DFT results

| crystal | symmetry | case | theory | remark | result |
|---|---|---|---|---|---|
| Si$_{2}$N$_{2}$O | Cmc2$_{1}$ | complex formed by substitutional fluorine on the oxygen site and substitutional phosphorus on the silicon site | hybrid DFT (HSE06) | shallow levels aren't counted | maximum stable defect charge q 2 e |
| Al$_{4}$ZnTi$_{4}$ | I4/mmm | - | DFT (r2SCAN) | - | n(Ti 3d) per atom summed over filled states 3.0; occupied Ti 3d band center relative to the Fermi level -1.37 eV; n(Zn 3d) per atom summed over filled states 9.9; occupied Zn 3d band center relative to the Fermi level -7.60 eV; n(Al 3p) per atom summed over filled states 2.5; occupied Al 3p band center relative to the Fermi level -3.30 eV |
| TaRhCu | Ama2 | - | DFT (r2SCAN) | - | average volume per atom 14.5 Å^3/atom |
| K$_{4}$GeSe$_{4}$ | Pnma | - | r2SCAN+rVV10 | - | magnetic moment per atom 0.00 μ_B/atom |
| HfGeO$_{4}$ | I4$_{1}$/a | +6.75% shear strain between [110] and [001] | PET-OMAD-S (machine-learned potential) | - | E$_{strained}$ − E$_{unstrained}$ 10.69 meV atom⁻¹; shear stress 4.788 GPa |
| Cs2PtH4 | P42/mnm | - | DFT (r2SCAN) | - | average atomic basin volume of cesium from Bader analysis 39.8 Å^3; average atomic basin volume of platinum from Bader analysis 30.6 Å^3; average atomic basin volume of hydrogen from Bader analysis 10.8 Å^3 |
| NaTlB2Cl8 | R-3 | - | r2SCAN+rVV10 | - | average net Bader charge per Na atom 0.89 e; average net Bader charge per Tl atom 0.81 e; average net Bader charge per B atom 2.05 e; average net Bader charge per Cl atom -0.72 e |
| Ra2MnSi2O7 | P-421m | - | r2SCAN+U | - | magnitude of the Mn spin magnetic moment with spin-orbit coupling 4.10 μB |
| RbSbBrF$_{3}$ | P$\bar{1}$ | - | DFT (r2SCAN) | - | ΔE$_{f}$ -2.37 eV atom⁻¹ |
| film of BiOF(001) (P4/nmm) on BAs(110) (F$\bar{4}$3m) | - | - | r2SCAN+rVV10 | - | work of separation per unit area 0.469 J/m²; d$_{min}$ (film–substrate) 1.44 Å; interface dipole -1.48 eV |
| NiCa$_{3}$Ge$_{3}$ | C2/m | - | DFT (r2SCAN) | - | n(Ni 3d) per atom summed over filled states 8.9; occupied Ni 3d band center relative to the Fermi level -1.75 eV; n(Ge 4s) per atom summed over filled states 1.6; occupied Ge 4s band center relative to the Fermi level -8.43 eV; n(Ge 4p) per atom summed over filled states 3.6; occupied Ge 4p band center relative to the Fermi level -2.34 eV |
| Al$_{2}$AgCa | R$\bar{3}$m | - | DFT (r2SCAN) | - | nearest-neighbour bond length d(Ag–Al) 2.70 Å; nearest-neighbour bond length d(Ca–Ag) 3.23 Å; nearest-neighbour bond length d(Ca–Al) 3.24 Å |